## K$_2$CuAs (#63)
DFT-PBEsol results
unit-cell volume (16 atoms): 432.4 Å³
volume per atom: 27.02 Å³

## TiWAl (#42)
DFT-HSE06 results
volume of the unit cell: 569.9 Å³
number of formula units Z: 12
volume per atom: 15.83 Å³